Mg2InSbN4 (space group Pmn21, #31)
functional: the RPA on the volume (on r2SCAN's orbitals)
equilibrium volume V0 within the random phase approximation (RPA): 13.88 Å³/atom